{"formula": "Co7Cu", "sg": "Fm-3m", "xc": "r²SCAN+rVV10", "remark": "another spin order may be lower", "magnetic moment per formula unit [μB]": 12.93}
{"formula": "HfTi6Nb", "sg": "Amm2", "xc": "DFT (r2SCAN)", "total spin moment per formula unit [μB]": 0.00}
{"formula": "FeNi15Ge4", "sg": "P4/mmm", "xc": "DFT (r2SCAN)", "total spin moment per formula unit [μB]": 6.65}
{"formula": "La4As3", "sg": "R-3m", "xc": "r²SCAN+rVV10", "net magnetic moment [μB per formula unit]": 0.00}
{"formula": "η-UO3", "xc": "r²SCAN+rVV10", "total magnetic moment per formula unit [Bohr magnetons]": 0.00}
{"formula": "NaLiFe2Cl6", "sg": "Pmn2_1", "xc": "DFT (r2SCAN)", "total magnetic moment per formula unit [Bohr magnetons]": 0.00}
{"formula": "SmMoO3", "sg": "Pnma", "xc": "r²SCAN+U", "remark": "4f moments left out", "net moment [μB/formula unit]": 0.00}
{"formula": "NiTa2Cl12", "sg": "P-1", "xc": "TASK", "remark": "another spin order may be lower", "net magnetic moment [μB per formula unit]": 2.00}
{"formula": "MgCuSb", "sg": "Pnma", "xc": "DFT (r2SCAN)", "total magnetic moment per formula unit [Bohr magnetons]": 0.00}
{"formula": "MnFe4PtNi4", "sg": "P4mm", "xc": "DFT (r2SCAN)", "remark": "another spin order may be lower", "magnetic moment [μB per formula unit]": 18.89}
{"formula": "Sr2GaTaO6", "sg": "I4/m", "xc": "r²SCAN+rVV10", "net magnetic moment [μB per formula unit]": 0.00}
{"formula": "Ba2LaFeO6", "sg": "Fm-3m", "xc": "PBEsol+U", "remark": "not the ground state", "magnetic moment per formula unit [μB]": 3.0}